r2SCAN gives CuV4S8 in F-43m a small-sphere absorption in water over the 400–700 nm range of 13 μm²/μm³ and a small-sphere absorption in water over the 700–1350 nm range of 5.2 μm²/μm³.
r2SCAN predicts that Pt3NiCa2As4 in No. 115 has a small-sphere absorption in water over the 400–700 nm range of 24 μm²/μm³ and a small-sphere absorption in water over the 700–1350 nm range of 5.9 μm²/μm³.
r2SCAN predicts that Al2Ir2NiMnV2 in No. 115 has a small-sphere absorption in water over the 400–700 nm range of 12 μm²/μm³ and a small-sphere absorption in water over the 700–1350 nm range of 5.6 μm²/μm³.
r2SCAN+rVV10 gives Sr3P in R-3m a small-sphere absorption in water over the 400–700 nm range of 27 μm²/μm³ and a small-sphere absorption in water over the 700–1350 nm range of 18 μm²/μm³.
r2SCAN gives HfLa3N4 in No. 65 a small-sphere absorption in water over the 400–700 nm range of 10 μm²/μm³ and a small-sphere absorption in water over the 700–1350 nm range of 20 μm²/μm³.
r2SCAN gives Al3AgMg2 in No. 166 a small-sphere absorption in water over the 400–700 nm range of 8.1 μm²/μm³ and a small-sphere absorption in water over the 700–1350 nm range of 2.1 μm²/μm³.
r2SCAN gives Ca2AuSn2 in C2/m a small-sphere absorption in water over the 400–700 nm range of 13 μm²/μm³ and a small-sphere absorption in water over the 700–1350 nm range of 5.7 μm²/μm³.
r2SCAN predicts that Rh4IrIn5 in P4/mmm has a small-sphere absorption in water over the 400–700 nm range of 19 μm²/μm³ and a small-sphere absorption in water over the 700–1350 nm range of 6.8 μm²/μm³.
r2SCAN gives AuSc2N in No. 63 a small-sphere absorption in water over the 400–700 nm range of 19 μm²/μm³ and a small-sphere absorption in water over the 700–1350 nm range of 8.9 μm²/μm³.
r2SCAN gives Sn3Rh4Sc in No. 139 a small-sphere absorption in water over the 400–700 nm range of 14 μm²/μm³ and a small-sphere absorption in water over the 700–1350 nm range of 6.5 μm²/μm³.
r2SCAN gives AlAuCuSc in No. 216 a small-sphere absorption in water over the 400–700 nm range of 19 μm²/μm³ and a small-sphere absorption in water over the 700–1350 nm range of 4.9 μm²/μm³.
r2SCAN+rVV10 predicts that ZrPd2Te3 in No. 11 has a small-sphere absorption in water over the 400–700 nm range of 11 μm²/μm³ and a small-sphere absorption in water over the 700–1350 nm range of 11 μm²/μm³.
r2SCAN predicts that GaAuMg3 in No. 12 has a small-sphere absorption in water over the 400–700 nm range of 11 μm²/μm³ and a small-sphere absorption in water over the 700–1350 nm range of 3.1 μm²/μm³.
r2SCAN gives RhTiSi in No. 62 a small-sphere absorption in water over the 400–700 nm range of 13 μm²/μm³ and a small-sphere absorption in water over the 700–1350 nm range of 3.7 μm²/μm³.
r2SCAN gives Zn4Cu3Ir in No. 51 a small-sphere absorption in water over the 400–700 nm range of 22 μm²/μm³ and a small-sphere absorption in water over the 700–1350 nm range of 3.5 μm²/μm³.
r2SCAN predicts that Ga2Au2YLa in No. 164 has a small-sphere absorption in water over the 400–700 nm range of 22 μm²/μm³ and a small-sphere absorption in water over the 700–1350 nm range of 5.8 μm²/μm³.